Calculated properties

Within SevenNet-l3i5 (machine-learned potential), Ba2CoCu2O2Se2 [I4/mmm, tetragonal] is found to have a unit cell volume (Z = 2) of 338.0 Å³.

Within optB88-vdW, B11 AuTi [P4/nmm, tetragonal] is found to have a unit-cell volume of 68.24 Å³ and a number of atoms in the cell of 4.

Within PET-MAD-S 1.6 (machine-learned potential), N2ScZr [R-3m, rhombohedral] is found to have a volume of the unit cell (hexagonal axes) of 140.6 Å³ and a number of formula units Z of 3.

Within r2SCAN meta-GGA, O4SeTe [P4_2/m, tetragonal] is found to have a conventional cell volume of 378.5 Å³ and a number of atoms in the cell of 24.

Within AM05, Ce3Pd3Bi4 [I-43d] is found to have a conventional cell volume of 968.8 Å³ and a number of atoms in the cell of 40.

Co2Lu2Pb [Cmmm, orthorhombic] was studied in r2SCAN meta-GGA, where its volume of the unit cell equals 201.8 Å³ and its number of atoms in the cell equals 10.

Within HSE06 hybrid DFT, Bi2CsF7 [Cmmm, orthorhombic] is found to have a conventional cell volume of 398.2 Å³ and a number of formula units Z of 2.

Within SevenNet-l3i5 (machine-learned potential), AsBMg3O3 [P6_3/mmc, hexagonal] is found to have a unit cell volume of 226.9 Å³ and a number of atoms in the cell of 16.

Cu4MnZn5 [P4/mmm, tetragonal] was studied in DFT (PBEsol), where its cell volume V equals 124.2 Å³ and its number of formula units Z equals 1.

Within DFT (PBEsol), AgPdTlZn [F-43m, cubic] is found to have a unit-cell volume (16 atoms) of 271.5 Å³.

Within r2SCAN meta-GGA, MnO4Pr [P2_1/c, monoclinic] is found to have a unit-cell volume of 320.6 Å³, a number of atoms in the cell of 24 and a volume per atom of 13.36 Å³.

Within DFT (PBEsol), GeRuSi [P4/nmm, tetragonal] is found to have a unit cell volume of 89.98 Å³ and a number of atoms in the cell of 6.